DFT results

Q: What does r2SCAN+rVV10 give for K2NaGdCl6 in Fm-3m?
A: The energy above hull is 80 meV/atom, the cohesive energy is 3.91 eV/atom and the density is 2.66 g/cm³.